Calculated properties

Calculations on Sr5Sn2Bi2 [No. 64] with r2SCAN+rVV10 yield a mean Bader charge (Sr) of 1.36 e, a mean Bader charge (Sn) of -1.47 e and a mean Bader charge (Bi) of -1.92 e.
Calculations on RbSbF5 [No. 1] with DD-r2SCANH with spin-orbit coupling yield a computed band gap of 7.61 eV.